DFT results

## AgAl2Cu in R3m
DFT-r2SCAN results
cell volume (hexagonal axes): 179.0 Å³
number of atoms in the cell: 12

## Cu3Zn in P6_3/mmc
DFT-r2SCAN results
unit-cell volume: 95.12 Å³
number of formula units Z: 2

## Mo6N7 in P6_3mc
DFT-r2SCAN results
unit cell volume: 256.6 Å³
number of atoms in the cell: 26

## BaLiS4V in P4/nbm
DFT-PBE results
unit cell volume: 387.7 Å³
number of atoms in the cell: 14

## B2MoNb in Amm2
DFT-r2SCAN results
unit cell volume: 86.64 Å³
number of formula units Z: 2

## Cl8Li3Os in C222
DFT-r2SCAN results
cell volume V (24 atoms): 553.0 Å³

## CaGa2Ni in Cmcm
DFT-r2SCAN results
volume of the unit cell: 287.5 Å³
number of formula units Z: 4

## Al4As5Ga in P3m1
DFT-HSE06 results
unit-cell volume: 229.4 Å³
number of atoms in the cell: 10

## BiLuRh in F-43m
r2SCAN+rVV10 results
unit-cell volume: 276.7 Å³
number of formula units Z: 4

## RhSb3 in Im-3
DFT-r2SCAN results
unit-cell volume (Z = 8): 806.6 Å³

## C2Ca3Hf3Sn2 in P-4m2
DFT-r2SCAN results
cell volume V (10 atoms): 206.6 Å³
volume per atom: 20.66 Å³

## Au2Nb3 in I4/mmm
DFT-r2SCAN results
unit cell volume: 176.9 Å³
number of atoms in the cell: 10
volume per atom: 17.69 Å³

## Al2CaIn2SrTe8 in P422
DFT-r2SCAN results
cell volume: 487.9 Å³
number of formula units Z: 1

## cuprite (Cu2O)
optB86b-vdW results
cell volume (6 atoms): 77.88 Å³
volume per atom: 12.98 Å³

## Al3Hf in P4/mmm
DFT-r2SCAN results
unit cell volume: 202.8 Å³
number of atoms in the cell: 12

## Cu2GaInS4 in I-42m
PET-MAD-S 1.6+D3(BJ) (machine-learned potential) results
unit cell volume: 312.4 Å³
number of formula units Z: 2